Computed values

- Sc2MnCo3 (R-3m): r²SCAN conventional cell volume (hexagonal axes, 18 atoms) 259.4 Å³